DFT results

r2SCAN gives trigonal CaZn2As2 (P-3m1) a vibrational entropy S_vib at T = 50 K of 18.5 J/(mol K), a vibrational entropy S_vib at T = 100 K of 61.5 J/(mol K), a vibrational entropy S_vib at T = 200 K of 131.5 J/(mol K), a vibrational entropy S_vib at T = 298 K of 177.5 J/(mol K), a vibrational entropy S_vib at T = 600 K of 262.5 J/(mol K) and a vibrational entropy S_vib at T = 1000 K of 326.0 J/(mol K). r2SCAN gives monoclinic IrSe2F (C2/m) a vibrational entropy S_vib at T = 50 K of 10.8 J/(mol K), a vibrational entropy S_vib at T = 100 K of 36.4 J/(mol K), a vibrational entropy S_vib at T = 200 K of 84.4 J/(mol K), a vibrational entropy S_vib at T = 298 K of 119.2 J/(mol K), a vibrational entropy S_vib at T = 600 K of 185.6 J/(mol K) and a vibrational entropy S_vib at T = 1000 K of 235.6 J/(mol K). r2SCAN gives Ti6O (P-31m) a vibrational entropy S_vib at T = 50 K of 7.0 J/(mol K), a vibrational entropy S_vib at T = 100 K of 38.5 J/(mol K), a vibrational entropy S_vib at T = 200 K of 111.3 J/(mol K), a vibrational entropy S_vib at T = 298 K of 168.0 J/(mol K), a vibrational entropy S_vib at T = 600 K of 281.4 J/(mol K) and a vibrational entropy S_vib at T = 1000 K of 368.9 J/(mol K). r²SCAN+rVV10 gives tetragonal Ba2WS5 (I4mm) a vibrational entropy S_vib at T = 50 K of 44.8 J/(mol K), a vibrational entropy S_vib at T = 100 K of 113.6 J/(mol K), a vibrational entropy S_vib at T = 200 K of 216.8 J/(mol K), a vibrational entropy S_vib at T = 298 K of 288.0 J/(mol K), a vibrational entropy S_vib at T = 600 K of 420.8 J/(mol K) and a vibrational entropy S_vib at T = 1000 K of 521.6 J/(mol K). r2SCAN predicts that tetragonal Cd2OSe (I-42d) has a vibrational entropy S_vib at T = 50 K of 25.6 J/(mol K), a vibrational entropy S_vib at T = 100 K of 59.6 J/(mol K), a vibrational entropy S_vib at T = 200 K of 110.0 J/(mol K), a vibrational entropy S_vib at T = 298 K of 144.8 J/(mol K), a vibrational entropy S_vib at T = 600 K of 211.2 J/(mol K) and a vibrational entropy S_vib at T = 1000 K of 261.2 J/(mol K). r2SCAN predicts that monoclinic Sr3MgGe2O8 (C2/c) has a vibrational entropy S_vib at T = 50 K of 28 J/(mol K), a vibrational entropy S_vib at T = 100 K of 95 J/(mol K), a vibrational entropy S_vib at T = 200 K of 223 J/(mol K), a vibrational entropy S_vib at T = 298 K of 323 J/(mol K), a vibrational entropy S_vib at T = 600 K of 536 J/(mol K) and a vibrational entropy S_vib at T = 1000 K of 706 J/(mol K). r²SCAN+U gives monoclinic InCr2F6 (C2) a vibrational entropy S_vib at T = 50 K of 39.6 J/(mol K), a vibrational entropy S_vib at T = 100 K of 94.5 J/(mol K), a vibrational entropy S_vib at T = 200 K of 188.1 J/(mol K), a vibrational entropy S_vib at T = 298 K of 259.2 J/(mol K), a vibrational entropy S_vib at T = 600 K of 403.2 J/(mol K) and a vibrational entropy S_vib at T = 1000 K of 514.8 J/(mol K). r2SCAN predicts that tetragonal PdCuAsO (P4/nmm) has a vibrational entropy S_vib at T = 50 K of 15.6 J/(mol K), a vibrational entropy S_vib at T = 100 K of 43.2 J/(mol K), a vibrational entropy S_vib at T = 200 K of 91.2 J/(mol K), a vibrational entropy S_vib at T = 298 K of 125.6 J/(mol K), a vibrational entropy S_vib at T = 600 K of 191.6 J/(mol K) and a vibrational entropy S_vib at T = 1000 K of 241.6 J/(mol K).